First-principles data

1. tetragonal ZnPt4Ba2Sb3 in P-4m2, No. 115, 121Sb Mössbauer spectroscopy: DFT (r2SCAN) mean isomer shift δ with respect to InSb 1.19 mm/s
2. tetragonal AgIr3La2Sb4 in P-4m2, No. 115, 121Sb Mössbauer spectroscopy: DFT (r2SCAN) mean isomer shift δ with respect to InSb 2.03 mm/s
3. tetragonal RhCaSb2 in P4/nmm, No. 129, 121Sb Mössbauer spectroscopy: DFT (r2SCAN) mean isomer shift δ with respect to InSb -0.35 mm/s
4. triclinic Sb2O8STe in P-1, No. 2, 121Sb Mössbauer spectroscopy: DFT (r2SCAN) mean isomer shift δ with respect to InSb -5.17 mm/s
5. trigonal AuSb4Te7 in P-3m1, No. 164, 121Sb Mössbauer spectroscopy: r²SCAN+rVV10 mean isomer shift δ with respect to InSb -5.38 mm/s
6. tetragonal Pd3Ca2Sb4 in I4/mmm, No. 139, 121Sb Mössbauer spectroscopy: DFT (r2SCAN) mean isomer shift δ with respect to InSb -0.24 mm/s